monoclinic Cr4As3 (space group Cm, monoclinic)
functional: DFT (r2SCAN)
Cr 3d projected DOS at the Fermi level (states/eV per Cr atom): 0.46
As 4s projected DOS at the Fermi level (states/eV per As atom): 0.020
As 4p projected DOS at the Fermi level (states/eV per As atom): 0.17

cubic La4P3 (space group I-43d, cubic)
functional: r2SCAN+rVV10
La 5d projected DOS at the Fermi level (states/eV per La atom): 1.39
La 4f projected DOS at the Fermi level (states/eV per La atom): 0.15
P 3p projected DOS at the Fermi level (states/eV per P atom): 0.17

hexagonal Hf2GeP (space group P63/mmc, hexagonal)
functional: DFT (r2SCAN)
Hf 5d projected DOS at the Fermi level (states/eV per Hf atom): 0.79
Ge 4s projected DOS at the Fermi level (states/eV per Ge atom): 0.011
Ge 4p projected DOS at the Fermi level (states/eV per Ge atom): 0.34
P 3p projected DOS at the Fermi level (states/eV per P atom): 0.12

tetragonal CrCaC (space group P4/nmm, tetragonal)
functional: r2SCAN+rVV10
Ca 3d projected DOS at the Fermi level (states/eV per Ca atom): 0.31
Cr 3d projected DOS at the Fermi level (states/eV per Cr atom): 0.72
C 2p projected DOS at the Fermi level (states/eV per C atom): 0.14

tetragonal Ga2Mn6C (space group P4/mmm, tetragonal)
functional: DFT (r2SCAN)
Mn 3d projected DOS at the Fermi level (states/eV per Mn atom): 0.56
Ga 4s projected DOS at the Fermi level (states/eV per Ga atom): 0.033
Ga 4p projected DOS at the Fermi level (states/eV per Ga atom): 0.22
C 2p projected DOS at the Fermi level (states/eV per C atom): 0.20

tetragonal AlZn4 (space group I4/m, tetragonal)
functional: DFT (r2SCAN)
Zn 3d projected DOS at the Fermi level (states/eV per Zn atom): 0.011
Al 3p projected DOS at the Fermi level (states/eV per Al atom): 0.34

BaCa5Au6 (space group P2/m)
functional: DFT (r2SCAN)
Ba 5d projected DOS at the Fermi level (states/eV per Ba atom): 1.06
Ca 3d projected DOS at the Fermi level (states/eV per Ca atom): 0.58
Au 5d projected DOS at the Fermi level (states/eV per Au atom): 0.049

rhombohedral AgPtMgSr (space group R3m, rhombohedral)
functional: DFT (r2SCAN)
Sr 4d projected DOS at the Fermi level (states/eV per Sr atom): 0.38
Pt 5d projected DOS at the Fermi level (states/eV per Pt atom): 0.15
Ag 4d projected DOS at the Fermi level (states/eV per Ag atom): 0.022

L12 InZr3
functional: DFT (r2SCAN)
Zr 4d projected DOS at the Fermi level (states/eV per Zr atom): 0.78
In 5s projected DOS at the Fermi level (states/eV per In atom): 0.013
In 5p projected DOS at the Fermi level (states/eV per In atom): 0.19

orthorhombic GaNiSr6 (space group Amm2, orthorhombic)
functional: DFT (r2SCAN)
Sr 4d projected DOS at the Fermi level (states/eV per Sr atom): 0.67
Ni 3d projected DOS at the Fermi level (states/eV per Ni atom): 0.52
Ga 4s projected DOS at the Fermi level (states/eV per Ga atom): 0.023
Ga 4p projected DOS at the Fermi level (states/eV per Ga atom): 0.68

U3HfSb5 (space group P63/mcm)
functional: r2SCAN+rVV10
U 6d projected DOS at the Fermi level (states/eV per U atom): 0.23
U 5f projected DOS at the Fermi level (states/eV per U atom): 0.91
Hf 5d projected DOS at the Fermi level (states/eV per Hf atom): 0.55
Sb 5s projected DOS at the Fermi level (states/eV per Sb atom): 0.013
Sb 5p projected DOS at the Fermi level (states/eV per Sb atom): 0.22

Y5Ag2Si2 (space group Cmce)
functional: DFT (r2SCAN)
Y 4d projected DOS at the Fermi level (states/eV per Y atom): 0.92
Ag 4d projected DOS at the Fermi level (states/eV per Ag atom): 0.043
Si 3p projected DOS at the Fermi level (states/eV per Si atom): 0.28

tetragonal SrN2 (space group I4/mmm, tetragonal)
functional: DFT (r2SCAN)
Sr 4d projected DOS at the Fermi level (states/eV per Sr atom): 0.015
N 2p projected DOS at the Fermi level (states/eV per N atom): 0.048

tetragonal Au2Y2Ca (space group P4/mbm, tetragonal)
functional: DFT (r2SCAN)
Ca 3d projected DOS at the Fermi level (states/eV per Ca atom): 0.56
Y 4d projected DOS at the Fermi level (states/eV per Y atom): 1.40
Au 5d projected DOS at the Fermi level (states/eV per Au atom): 0.059

orthorhombic La4GeSbN (space group Cmcm, orthorhombic)
functional: r2SCAN+rVV10
N 2p projected DOS at the Fermi level (states/eV per N atom): 0.072

tetragonal FeB (space group I41/amd, tetragonal)
functional: DFT (r2SCAN)
Fe 3d projected DOS at the Fermi level (states/eV per Fe atom): 0.68
B 2p projected DOS at the Fermi level (states/eV per B atom): 0.13

tetragonal Au7Ba2Sb (space group P-4m2, tetragonal)
functional: DFT (r2SCAN)
Ba 5d projected DOS at the Fermi level (states/eV per Ba atom): 0.29
Au 5d projected DOS at the Fermi level (states/eV per Au atom): 0.069
Sb 5s projected DOS at the Fermi level (states/eV per Sb atom): 0.028
Sb 5p projected DOS at the Fermi level (states/eV per Sb atom): 0.63

Ca2TaPt3Si4 (space group P-4m2)
functional: DFT (r2SCAN)
Ca 3d projected DOS at the Fermi level (states/eV per Ca atom): 0.26
Ta 5d projected DOS at the Fermi level (states/eV per Ta atom): 0.89
Pt 5d projected DOS at the Fermi level (states/eV per Pt atom): 0.26
Si 3p projected DOS at the Fermi level (states/eV per Si atom): 0.31

tetragonal RuNi3La2Ge4 (space group P-4m2, tetragonal)
functional: DFT (r2SCAN)
La 5d projected DOS at the Fermi level (states/eV per La atom): 0.52
La 4f projected DOS at the Fermi level (states/eV per La atom): 0.057
Ni 3d projected DOS at the Fermi level (states/eV per Ni atom): 0.37
Ru 4d projected DOS at the Fermi level (states/eV per Ru atom): 0.68
Ge 4s projected DOS at the Fermi level (states/eV per Ge atom): 0.031
Ge 4p projected DOS at the Fermi level (states/eV per Ge atom): 0.25

NiGa4 (space group Im-3m)
functional: DFT (r2SCAN)
Ni 3d projected DOS at the Fermi level (states/eV per Ni atom): 0.51
Ga 4s projected DOS at the Fermi level (states/eV per Ga atom): 0.066
Ga 4p projected DOS at the Fermi level (states/eV per Ga atom): 0.35

orthorhombic AuSrBaGe3 (space group Fmmm, orthorhombic)
functional: DFT (r2SCAN)
Ba 5d projected DOS at the Fermi level (states/eV per Ba atom): 0.16
Sr 4d projected DOS at the Fermi level (states/eV per Sr atom): 0.18
Au 5d projected DOS at the Fermi level (states/eV per Au atom): 0.028
Ge 4s projected DOS at the Fermi level (states/eV per Ge atom): 0.006
Ge 4p projected DOS at the Fermi level (states/eV per Ge atom): 0.14

hexagonal GaCrTiC (space group P-6m2, hexagonal)
functional: DFT (r2SCAN)
Ti 3d projected DOS at the Fermi level (states/eV per Ti atom): 0.50
Cr 3d projected DOS at the Fermi level (states/eV per Cr atom): 0.37
Ga 4s projected DOS at the Fermi level (states/eV per Ga atom): 0.015
Ga 4p projected DOS at the Fermi level (states/eV per Ga atom): 0.10
C 2p projected DOS at the Fermi level (states/eV per C atom): 0.030

orthorhombic RhNbAs (space group Pnma, orthorhombic)
functional: DFT (r2SCAN)
Nb 4d projected DOS at the Fermi level (states/eV per Nb atom): 1.05
Rh 4d projected DOS at the Fermi level (states/eV per Rh atom): 0.53
As 4s projected DOS at the Fermi level (states/eV per As atom): 0.019
As 4p projected DOS at the Fermi level (states/eV per As atom): 0.15

Sc5Pd6Ga (space group Immm)
functional: DFT (r2SCAN)
Sc 3d projected DOS at the Fermi level (states/eV per Sc atom): 0.64
Pd 4d projected DOS at the Fermi level (states/eV per Pd atom): 0.19
Ga 4s projected DOS at the Fermi level (states/eV per Ga atom): 0.081
Ga 4p projected DOS at the Fermi level (states/eV per Ga atom): 0.52

Ru2Zn2P (space group P4/mbm)
functional: DFT (r2SCAN)
Ru 4d projected DOS at the Fermi level (states/eV per Ru atom): 0.51
Zn 3d projected DOS at the Fermi level (states/eV per Zn atom): 0.010
P 3p projected DOS at the Fermi level (states/eV per P atom): 0.22

Ba2Pd6GaSi (space group C2/m)
functional: DFT (r2SCAN)
Ba 5d projected DOS at the Fermi level (states/eV per Ba atom): 0.23
Pd 4d projected DOS at the Fermi level (states/eV per Pd atom): 0.19
Ga 4s projected DOS at the Fermi level (states/eV per Ga atom): 0.030
Ga 4p projected DOS at the Fermi level (states/eV per Ga atom): 0.45
Si 3p projected DOS at the Fermi level (states/eV per Si atom): 0.72

tetragonal Ru4CaGe6 (space group I-42m, tetragonal)
functional: DFT (r2SCAN)
Ca 3d projected DOS at the Fermi level (states/eV per Ca atom): 0.18
Ru 4d projected DOS at the Fermi level (states/eV per Ru atom): 0.44
Ge 4s projected DOS at the Fermi level (states/eV per Ge atom): 0.016
Ge 4p projected DOS at the Fermi level (states/eV per Ge atom): 0.17

orthorhombic Pt6Rh5Nb (space group Immm, orthorhombic)
functional: DFT (r2SCAN)
Nb 4d projected DOS at the Fermi level (states/eV per Nb atom): 0.42
Rh 4d projected DOS at the Fermi level (states/eV per Rh atom): 1.56
Pt 5d projected DOS at the Fermi level (states/eV per Pt atom): 0.97

trigonal ZnCu2O4 (space group P3m1, trigonal)
functional: DFT (r2SCAN)
Cu 3d projected DOS at the Fermi level (states/eV per Cu atom): 0.36
Zn 3d projected DOS at the Fermi level (states/eV per Zn atom): 0.11
O 2p projected DOS at the Fermi level (states/eV per O atom): 0.39

tetragonal SnRuMg (space group P4/nmm, tetragonal)
functional: DFT (r2SCAN)
Ru 4d projected DOS at the Fermi level (states/eV per Ru atom): 0.85
Sn 5s projected DOS at the Fermi level (states/eV per Sn atom): 0.047
Sn 5p projected DOS at the Fermi level (states/eV per Sn atom): 0.26

hexagonal Ir2CrTiB2 (space group P-62m, hexagonal)
functional: DFT (r2SCAN)
Ti 3d projected DOS at the Fermi level (states/eV per Ti atom): 0.56
Cr 3d projected DOS at the Fermi level (states/eV per Cr atom): 0.47
Ir 5d projected DOS at the Fermi level (states/eV per Ir atom): 0.30
B 2p projected DOS at the Fermi level (states/eV per B atom): 0.072

orthorhombic IrLaCa2 (space group Cmcm, orthorhombic)
functional: r2SCAN+rVV10
Ca 3d projected DOS at the Fermi level (states/eV per Ca atom): 0.28
La 5d projected DOS at the Fermi level (states/eV per La atom): 0.70
La 4f projected DOS at the Fermi level (states/eV per La atom): 0.033
Ir 5d projected DOS at the Fermi level (states/eV per Ir atom): 0.13